DFT results

Calculations on KBaRhO3 in C2/m with DFT-r2SCAN yield a modulus of the barium nuclear quadrupole coupling e²Qq/h of 28.1 MHz, a highest nuclear quadrupole resonance frequency of barium of 15.5 MHz, a principal component of the electric field gradient at the rhodium site of -9.80 ×10²¹ V/m² and a rhodium electric field gradient (EFG) asymmetry parameter of 0.73.

Calculations on VInCsCl₆ in P312 with r2SCAN+U+rVV10 yield a distance to the convex hull of 30 meV/atom and a D_calc of 2.99 g/cm³.

With DFT-r2SCAN, we obtain for TaZrMg in Cmme a number of electrons in occupied 4d states per Zr atom of 3.3, a normalized first moment of the occupied Zr 4d projected density of states about E_F of -1.41 eV, a number of electrons in occupied 5d states per Ta atom of 4.0 and a normalized first moment of the occupied Ta 5d projected density of states about E_F of -1.66 eV.

Calculations on CrLa₂LiO₆ in P1̄ with r2SCAN+U yield a VBM offset between the two spin channels of 1.28 eV and an energy of the other spin channel's band edge above the conduction band minimum of 0.87 eV.

Calculations on a native Y interstitial (Yᵢ) in hexagonal Y₂O₂S in P3̄m1 with r2SCAN with HSE06 band edges yield a no-phonon line energy for hole trapping by the defect in charge state +2 of 2.44 eV, a Franck-Condon shift d_FC for capture of a hole by a center of charge +2 of 0.54 eV, an avg. phonon energy (h⁺ capture at q = +2) of 58 meV, a lower-bound estimate of the Huang–Rhys parameter S for hole trapping in charge state +2 of 9.3 and a photoluminescence peak energy for radiative recombination of a valence-band hole with the defect in charge state +2 of 1.90 eV.

Calculations on C₁₀H₉ClCuN₂O₅ in C2/m with r2SCAN+rVV10 yield an average N Bader charge of -1.32 e, an average H Bader charge of 0.16 e, an average Cu Bader charge of 1.19 e, an average C Bader charge of 0.21 e, an average O Bader charge of -1.07 e and an average Cl Bader charge of 3.29 e.

Calculations on Be₂NbC₂ in P3̄m1 (spin-orbit: if heavy) with r2SCAN with the coupling to phonons yield a Sommerfeld constant from r2SCAN with any spin-orbit coupling correction included of 4.08 mJ/(mol K²).

With HSE06+BSE, we obtain for TiMg₆O₈ in Fm3̄m (uniaxial strain ∥ [001]: +1.5%, transverse dimensions constant) a binding energy of the first direct exciton of 1.873 eV, an E_opt (first bright exciton) of 3.833 eV and a n_BSE(589 nm) of 1.902.

Calculations on TaO₂F₅ in Imm2 with r2SCAN+rVV10 yield a theoretical direct band gap of 3.29 eV and a theoretical energy gap including spin-orbit interaction of 3.15 eV.

With DFT-r2SCAN, we obtain for In₂Ag in Fm3̄m an unscreened intraband plasma energy of 8.15 eV, a lowest-energy plasmon of 9.98 eV, a quasi-static Q_LSPR (−ε_1/ε_2) at 633 nm of 1.6, a fraction of incident sunlight absorbed by an opaque specimen of 18 %, a light transmittance τ_v of a 10 nm layer of 17 % and an absorptive part ε_2 of the interband dielectric function averaged from 800 to 2500 nm of 28.

With r2SCAN+rVV10, we obtain for RuTiS₃ in Pc a net magnetic moment μ of 0.00 μ_B/atom.

Calculations on Cd₂SiO₄ in Pnma with HSE06 with spin-orbit coupling where it matters, at 300 K yield a m*_DOS,e (HSE06) of 0.38 m₀.

With r2SCAN+rVV10, we obtain for the (001) surface of chalcostibite CuSbS2 in Pnma (ending in CuS over S, from the bulk band edges) a valence band maximum below the vacuum level of 5.26 eV. In experiments on CuSbS2 (Pnma), the surface ionisation energy is 4.98 eV (surface cleaned in vacuo, no thermal treatment, Sb- and S-rich surface, XPS).

Calculations on F on O's site in BaBi2B4O10 in P21/c (site 4e at 0.44 0.12 0.41, in the growth that favours it most) with r2SCAN with HSE06 band edges yield a formation energy E_f of the defect with charge +1 for a Fermi level at the top of the valence band of -1.89 eV, a formation energy E_f of the defect with charge 0 for a Fermi level at the top of the valence band of 1.59 eV and a formation energy E_f of the defect with charge -1 for a Fermi level at the top of the valence band of 5.91 eV.

With DFT-r2SCAN, we obtain for ZnTi₂Zr in P4/mmm a mean Bader basin volume V_Bader of Zr of 18.5 Å^3, a mean Bader basin volume V_Bader of Ti of 15.1 Å^3 and a mean Bader basin volume V_Bader of Zn of 22.2 Å^3.

With DFT-r2SCAN, we obtain for AlLiSe₂ in P4̄m2 an E_f of -1.25 eV/atom.